Computed values

In₂Y₆O (Fm3̄m) was studied in DFT-r2SCAN, where its modulus of rigidity equals 32 GPa and its elastic modulus (E) equals 83 GPa.
CuBF₄ (P2₁/c) was studied in DFT-r2SCAN, where its modulus of rigidity equals 10.0 GPa, its elastic modulus (E) equals 25.3 GPa, its Poisson ratio equals 0.26, its density ρ equals 3.51 g/cc, its incompressibility K equals 16.3 GPa and its universal anisotropy index A^U equals 1.8.
InRh₂Ca₂ (C2/c) was studied in DFT-r2SCAN, where its modulus of rigidity equals 28.2 GPa, its elastic modulus (E) equals 74.7 GPa, its Poisson ratio equals 0.32, its density ρ equals 5.99 g/cc, its incompressibility K equals 68.2 GPa and its universal anisotropy index A^U equals 0.58.
Within r2SCAN+rVV10, InPS₄ (P1̄) is found to have a modulus of rigidity of 11.9 GPa, an elastic modulus (E) of 29.8 GPa, a Poisson ratio of 0.26, a density ρ of 3.27 g/cc, an incompressibility K of 17.0 GPa and a universal anisotropy index A^U of 2.0. In the lab, InPS4 (tetragonal, I-4) shows a density of 3.177 g/cm³ (calculated from X-ray cell).
RhCaPN (P4/nmm) was studied in DFT-r2SCAN, where its modulus of rigidity equals 77.3 GPa, its elastic modulus (E) equals 197 GPa, its Poisson ratio equals 0.27, its density ρ equals 5.24 g/cc, its incompressibility K equals 143 GPa and its universal anisotropy index A^U equals 0.40.
Within DFT-r2SCAN, Ru3PtGa4 (Pmmm) is found to have a modulus of rigidity of 97.7 GPa, an elastic modulus (E) of 255 GPa, a Poisson ratio of 0.31, a density ρ of 11.8 g/cc, an incompressibility K of 219 GPa and a universal anisotropy index A^U of 0.05.
Within DFT-r2SCAN, Zr₄C₂SbP (P6̄m2) is found to have a modulus of rigidity of 74.5 GPa, an elastic modulus (E) of 193 GPa, a Poisson ratio of 0.30, a density ρ of 6.65 g/cc, an incompressibility K of 157 GPa and a universal anisotropy index A^U of 0.95.
Co₂Mo (Cmcm) was studied in DFT-r2SCAN, where its modulus of rigidity equals 96 GPa.
Within r2SCAN+U, VMgSiO₄ (Imma) is found to have a modulus of rigidity of 117 GPa and an elastic modulus (E) of 294 GPa.
IrRhSrAs₂ (I4̄m2) was studied in DFT-r2SCAN, where its modulus of rigidity equals 34.6 GPa, its elastic modulus (E) equals 92.4 GPa, its Poisson ratio equals 0.34, its density ρ equals 8.82 g/cc, its incompressibility K equals 87.6 GPa and its universal anisotropy index A^U equals 2.9.
MnLaSrSbO₆ (Pc) was studied in r2SCAN+U, where its modulus of rigidity equals 64.1 GPa, its elastic modulus (E) equals 167 GPa, its Poisson ratio equals 0.30, its density ρ equals 6.25 g/cc, its incompressibility K equals 142 GPa and its universal anisotropy index A^U equals 0.13.
Within r2SCAN+rVV10, C₁₁H₁₂FIN₄O₃ (P1) is found to have a modulus of rigidity of 7.8 GPa, an elastic modulus (E) of 20.0 GPa, a Poisson ratio of 0.27, a density ρ of 2.10 g/cc, an incompressibility K of 12.4 GPa and a universal anisotropy index A^U of 3.2.
Within DFT-r2SCAN, TiCr₃GaSe₈ (R3m) is found to have a modulus of rigidity of 32.4 GPa, an elastic modulus (E) of 81.7 GPa, a Poisson ratio of 0.26, a density ρ of 5.29 g/cc, an incompressibility K of 57.1 GPa and a universal anisotropy index A^U of 0.27.
AlCu₃ (I4/mmm) was studied in DFT-r2SCAN, where its modulus of rigidity equals 42.1 GPa, its elastic modulus (E) equals 116 GPa, its Poisson ratio equals 0.37, its density ρ equals 7.50 g/cc, its incompressibility K equals 151 GPa and its universal anisotropy index A^U equals 11. When AlCu3 (bcc, Im-3m) is measured, the Young's modulus is 81.4 GPa (polycrystal, 873 K).
Within DFT-r2SCAN, Cu₆CaAs₂ (P4/mmm) is found to have a modulus of rigidity of 23.4 GPa, an elastic modulus (E) of 64.3 GPa, a Poisson ratio of 0.37, a density ρ of 6.94 g/cc, an incompressibility K of 81.3 GPa and a universal anisotropy index A^U of 2.8.
Within r2SCAN+rVV10, Ga₂BaSe₄ (I422) is found to have a modulus of rigidity of 19.7 GPa, an elastic modulus (E) of 49.4 GPa, a Poisson ratio of 0.25, a density ρ of 4.93 g/cc, an incompressibility K of 32.4 GPa and a universal anisotropy index A^U of 0.33. In the lab, Ga2BaSe4 (SrAl2Se4 type, Cccm) shows a density of 4.78 g/cm³ (directly measured density).
AlFeNaH₆ (P312) was studied in DFT-r2SCAN, where its modulus of rigidity equals 28.2 GPa, its elastic modulus (E) equals 71.5 GPa, its Poisson ratio equals 0.27, its density ρ equals 2.32 g/cc, its incompressibility K equals 44.5 GPa and its universal anisotropy index A^U equals 3.1.
Mg₂SiO₄ (Fddd) was studied in DFT-r2SCAN, where its modulus of rigidity equals 36 GPa and its elastic modulus (E) equals 99 GPa. Experimentally, Mg2SiO4 (forsterite, Pnma) has a Young's modulus of 201.39 GPa. Experimentally, Mg2SiO4 (gamma) has a shear modulus of 119 GPa.
Within DFT-PBEsol, TiNi (P31m) is found to have a modulus of rigidity of 43.4 GPa and an elastic modulus (E) of 120 GPa. Experimentally, TiNi (austenite, Pm-3m) has a Young's modulus of 83 GPa (approximate). Experimentally, TiNi (phase not stated) has a shear modulus of 27 GPa (parent (austenite) phase).
MgBiO₃ (R3) was studied in DFT-r2SCAN, where its modulus of rigidity equals 58.7 GPa, its elastic modulus (E) equals 152 GPa, its Poisson ratio equals 0.29, its density ρ equals 7.41 g/cc, its incompressibility K equals 122 GPa and its universal anisotropy index A^U equals 0.27.
Within DFT-r2SCAN, Hf₂CP (P6₃/mmc) is found to have a modulus of rigidity of 138 GPa and an elastic modulus (E) of 334 GPa.
AgYCaTe₃ (Pnma) was studied in r2SCAN+rVV10, where its modulus of rigidity equals 19.5 GPa, its elastic modulus (E) equals 50.6 GPa, its Poisson ratio equals 0.29, its density ρ equals 5.80 g/cc, its incompressibility K equals 40.5 GPa and its universal anisotropy index A^U equals 0.84.
Al₂Cu₄Li₃ (P3̄m1) was studied in DFT-r2SCAN, where its modulus of rigidity equals 42 GPa and its elastic modulus (E) equals 107 GPa.
Within r2SCAN+rVV10, Zr₄Sc₂O₈Se₂S (P3̄m1) is found to have a modulus of rigidity of 48 GPa and an elastic modulus (E) of 122 GPa.